First-principles data

r2SCAN meta-GGA gives LiAuF5 (P-1) a nearest-neighbour Li–F distance of 1.84 angstrom and a nearest-neighbour Au–F distance of 1.91 angstrom.
r2SCAN meta-GGA gives Pd6In2H (Fm-3m) an optical absorption per unit volume of a small spherical particle in water between 400 and 700 nm of 17 μm²/μm³ and an optical absorption per unit volume of a small spherical particle in water between 700 and 1350 nm of 3.3 μm²/μm³.
r2SCAN+rVV10 predicts that K3FeAs2 (Ibam) has a formation energy relative to the convex hull of 32 meV per atom, an atomization energy per atom of 2.74 eV atom⁻¹ and a density of 3.02 g/cm^3.
r2SCAN meta-GGA gives V2PTe2 (R-3m) a ⟨μ_spin(V)⟩ including induced moments of 1.27 Bohr magnetons.
r2SCAN+U and HSE06 predicts that Co(VO)2(PO4)2 (P21/c) has a position of the strongest infrared absorption band of 797 cm-1, an IR intensity of the most intense mode of 3521 km/mol, a total IR intensity of 17653 km/mol and a highest longitudinal-optic (LO) polar mode frequency of 1235 cm-1.
HSE06 hybrid DFT gives Se_N in a-Si2N2O (remark: this method failed its lab check in oxides; a learned potential made the glass; often metastable; the carrier often lies away from the defect) a σ[ε(+2/+1)] over sites, level referenced to the VBM of 0.63 eV.
r2SCAN meta-GGA predicts that NaCaMgSbTe (P3m1) has a density of 3.75 g/cm^3, a decomposition energy (negative if stable) of 73 meV per atom and an atomization energy per atom of 3.03 eV atom⁻¹.
DFT (PBEsol) predicts that Ta4Ru5Zn (P4/mmm) has a wavenumber of the lowest-lying optical phonon at the Brillouin zone centre (negative if imaginary) of 54.32 cm-1.
DD-RSH-CAM predicts that V_Te in Cu2HgSiTe2S2 (C2) (remark: further charges may be stable) has a (+2/0) defect level above the top of the valence band of 0.11 eV, a (+2/0) defect level below the bottom of the conduction band of 1.18 eV, a (0/-1) defect level above the top of the valence band of 0.99 eV and a (0/-1) defect level below the bottom of the conduction band of 0.30 eV.
r2SCAN+rVV10 predicts that C16H12CdN10S2 (P-1) has a C11 of 28.4 GPa, a C12 of 12.5 GPa, a C13 of 11.5 GPa, a C22 of 21.8 GPa, a C23 of 14.6 GPa and a C33 of 24.7 GPa.
vdW-DF-cx predicts that Fe3Al2Si4 (Cmcm) has a Fe spin moment of 0.00 Bohr magnetons.
HSE12s gives TaNiSi (F-43m) a calculated E_gap of 0.0 eV.
r2SCAN meta-GGA gives Mg2Zn4Ga3 (P-1) an EFG V_zz (Mg) of -0.50 ×10²¹ V/m², an electric field gradient asymmetry η at the magnesium nucleus of 0.62, a Mg NQCC (absolute value) of 2.39 MHz and a highest Mg NQR frequency of 0.673 MHz.
r2SCAN meta-GGA predicts that TaNO (C2/m) (-4.5% uniaxial strain along [001], other dimensions held) has an ε_s of 44.
HSE06+SOC gives n-type carriers in TaO2 (Pbca) a S (300 K, doping 1e+18 cm⁻³) of -418 μV K⁻¹, a S (300 K, doping 1e+19 cm⁻³) of -228 μV K⁻¹ and a S (300 K, doping 1e+20 cm⁻³) of -78 μV K⁻¹.
r2SCAN meta-GGA predicts that RhP3 (Im-3) (remark: without LO-TO splitting) has a top zone-centre optical mode of 477 cm-1.